| formula | space group | case | theory | remark | result |
|---|---|---|---|---|---|
| LaPd2Au | R-3m | - | r2SCAN | - | interband contribution to ε2 at 0.5 eV 30; interband contribution to ε2 at 0.75 eV 30; interband contribution to ε2 at 1 eV 23; interband contribution to ε2 at 1.25 eV 17; interband contribution to ε2 at 1.5 eV 14; interband contribution to ε2 at 2 eV 13 |
| TlAlO2 | Fd-3m, #227 | - | r2SCAN | has imaginary modes | optical permittivity ε_opt 4.87; refractive index 2.21; double refraction 0.000; sub-bandgap reflectance 0.141; high-frequency polarizability α∞ 8.59 Å³ per formula unit; highest longitudinal-optic (LO) polar mode frequency 984 cm⁻¹ |
| Mg3WN4 | Pmn21 | interstitial N | r2SCAN with HSE06 band edges | further charges may be stable | zero-phonon line energy E_ZPL for capture of a hole by the defect with charge -1 2.88 eV; dFC (hole capture, initial charge state -1) 0.92 eV; luminescence band maximum for radiative capture of a hole by the defect with charge -1 1.96 eV; emission FWHM at 300 K for hole capture in charge state -1 0.66 eV |
| Bi2ZnSnO6 | P21/c | - | r2SCAN | - | ΔHf -1.47 eV/atom |
| Sc2OsIr | Fm-3m | - | r2SCAN | - | L* 73; CIE 1976 a* coordinate 4; CIE b* 5; C* value in CIELAB color space 7 |
| CaVO2 | R-3m | at 300 K | r2SCAN+U | - | 50% quantile of the κL-weighted phonon frequency distribution for a 100 nm grain size 171 cm⁻¹; 90% quantile of the κL-weighted phonon frequency distribution for a 100 nm grain size 287 cm⁻¹ |
| Sr2MgSbAs | Cmc21 | electrons | HSE06 + SOC | - | (S²σ/τ)_max at T = 600 K subject to abs(S) ≥ 100 μV/K 14 ×10¹⁰ W/(m K² s) |
| C4H5N2O3P | P21/c | - | M05-2X | - | theoretical energy band gap 7.28 eV |